Computed values

formula	space group	theory	result
BaBON	P21/c, #14	r²SCAN	mh* (13° from c) 1.7 mₑ; b-axis hole mass mh,b 4.7 mₑ; hole effective mass at 13° from the normal to the bc plane 6.9 mₑ
Cu3Zn3(AsO4)4	P21/c, #14	r2SCAN+U	energy above the convex hull 25 meV/atom; crystal density 5.01 g/cm3